Simulation summary

Formula & Space group & System & Method & Remark & Electronic density of states near the Fermi level (within about 0.2 eV) [states/eV per atom] \\
\hline
InGeGaTe$_{3}$ & I4mm & +1% biaxial strain parallel to (100) & GGA-PBEsol & doubtful: the average over energy may be far from the value at the Fermi level itself, and can even change the other way & 0.360 \\